Formula  Method  Remark  Result
Cmc21 Si2N2O(110) on R-3c IrF3(01-12)  r²SCAN+rVV10  -  work of separation (WoS) 2.15 J m⁻²; minimum interfacial distance 1.79 Å; interface dipole (ID) -1.28 eV
NiAl (110)/BaO (001) (rock salt structure)  r²SCAN+rVV10  this method failed a lab check: a work of adhesion's change between two substrates  interfacial cleavage energy 0.970 J m⁻²; work of adhesion W_ad (at most 2γ_metal) 0.966 J m⁻²; wetting angle θ 121 °
P-6m2 TaN(10-10) on Fm-3m LaMg3(110)  r²SCAN+rVV10  -  work of separation (WoS) 2.49 J m⁻²; minimum interfacial distance 2.07 Å; ΔΦ (TaN relative to LaMg3) 1.75 eV
Sr(111) on MoC(10−11) (tungsten carbide structure)  r²SCAN+rVV10  -  interfacial cleavage energy 1.93 J m⁻²; work of adhesion W_ad (at most 2γ_metal) 0.86 J m⁻²; wetting angle θ 0 °; separation between the metal and substrate slabs 2.51 Å